With r2SCAN meta-GGA, we obtain for Cu2 La1 Mg1 P2 (#164) a bulk modulus B_0 of 92 GPa.
With r2SCAN meta-GGA, we obtain for B8 Sc3 Zr1 (#191) a bulk modulus B_0 of 207 GPa.
With DFT (PBEsol), we obtain for LiScSeTe (R3m) a bulk modulus B_0 of 27 GPa.
Calculations on Cr1 Cu1 Pt2 (#123) with r2SCAN meta-GGA yield a bulk modulus B_0 of 204 GPa.
Calculations on Cu3GaSe4 (Pmn21) with r2SCAN meta-GGA yield a bulk modulus B_0 of 72 GPa.
With r2SCAN meta-GGA, we obtain for Cu16Zn7MnSn8Se24S8 (P1) a bulk modulus B_0 of 67 GPa.
With r2SCAN meta-GGA, we obtain for α-LiGaO2 (R-3m) a bulk modulus B_0 of 141 GPa.
With DFT-LDA, we obtain for Ba6 Ge1 O2 Sn1 (#225) a bulk modulus B_0 of 47 GPa.
With DFT (PBEsol), we obtain for Be1 P4 Si2 Zn1 (#82) a bulk modulus B_0 of 95 GPa.
Calculations on Hf5 S8 (#166) with r2SCAN meta-GGA yield a bulk modulus B_0 of 83 GPa.
With DFT (PBEsol), we obtain for Cu1 Ge2 La1 Ni1 (#119) a bulk modulus B_0 of 114 GPa.
Calculations on La2 Mg1 O6 Pd1 (#14) with r2SCAN meta-GGA yield a bulk modulus B_0 of 153 GPa.
With r2SCAN meta-GGA, we obtain for spinel ZnAl2Se4 a bulk modulus B_0 of 76 GPa. As measured, ZnAl2Se4 (defect chalcopyrite, I-4) has a bulk modulus of 43.7 GPa (second-order Birch-Murnaghan fit, high-pressure X-ray diffraction).
Calculations on Th6Mn23 (Fm-3m) with r2SCAN meta-GGA yield a bulk modulus B_0 of 68 GPa.
With r2SCAN meta-GGA, we obtain for 4H-AlN (P63mc) a bulk modulus B_0 of 211 GPa. Experimentally, AlN (wurtzite, P63mc) has a bulk modulus of 209 GPa (ultrasonics).
Calculations on rock salt PuBi with DFT (PBEsol) yield a bulk modulus B_0 of 58 GPa. As measured, it has a bulk modulus of 61 GPa (NaCl type).
Calculations on YGe (Pnma) with r2SCAN meta-GGA yield a bulk modulus B_0 of 86 GPa.
Calculations on MgMnSc4S8 (R3m) with r2SCAN meta-GGA yield a bulk modulus B_0 of 76 GPa.
Calculations on In2PSb (C2/m) with PET-OMAD-S (machine-learned potential) yield a bulk modulus B_0 of 61 GPa.
Calculations on Mn2 Ru1 Ta3 (#123) with r2SCAN meta-GGA yield a bulk modulus B_0 of 263 GPa.
Calculations on Al1 Hf1 Ir1 Mg1 (#216) with r2SCAN meta-GGA yield a bulk modulus B_0 of 157 GPa.
Calculations on Mg2SnSe4 (Pnma) with r2SCAN+rVV10 yield a bulk modulus B_0 of 48 GPa.
With r2SCAN+rVV10, we obtain for CuTeSe4 (P2/c) a bulk modulus B_0 of 35 GPa.
With MACE-MPA-0 (machine-learned potential), we obtain for Ba4 Ca1 O5 (#87) a bulk modulus B_0 of 66 GPa.
With r2SCAN+rVV10, we obtain for Cd1 Hg1 Se2 (#160) a bulk modulus B_0 of 54 GPa.
With SevenNet-l3i5 (machine-learned potential), we obtain for YAuAl2 (Cmcm) a bulk modulus B_0 of 95 GPa.
With r2SCAN meta-GGA, we obtain for Hf2 Ni2 Pd2 Sb4 Zr1 (#6) a bulk modulus B_0 of 115 GPa.
Calculations on Ca3 Cu2 O6 Sr1 (#8) with r2SCAN meta-GGA yield a bulk modulus B_0 of 120 GPa.
Calculations on hexagonal close-packed Tl with vdW-DF3-opt2 yield a bulk modulus B_0 of 32 GPa. Experiment gives Tl (P63/mmc) a bulk modulus of 35.9 GPa (hcp).
Calculations on Cl9 Cu2 H4 Li2 Mg2 P1 (#1) with r2SCAN meta-GGA yield a bulk modulus B_0 of 22 GPa.
Calculations on ZrTi2Ta6 (C2/m) with DFT (PBEsol) yield a bulk modulus B_0 of 167 GPa.
With r2SCAN meta-GGA, we obtain for Li1 Nb10 O18 (#14) a bulk modulus B_0 of 171 GPa.